Computed values

α-Ti3SiC2
functional: r2SCAN+rVV10
volume of the unit cell (12 atoms): 143.3 Å³
volume per atom: 11.94 Å³

aluminum nickel fluoride (AlNiF6) [R-3, No. 148]
functional: r²SCAN
remark: doubtful: two programs disagree under PBEsol
volume of the unit cell (hexagonal axes, 24 atoms): 261.8 Å³
volume per atom: 10.91 Å³

MgP2O6 [C2/m]
functional: r²SCAN
volume of the unit cell: 205.6 Å³
number of formula units Z: 2

Sr2CdH6 [P-3m1]
functional: LDA
volume of the unit cell: 105.8 Å³
number of formula units Z: 1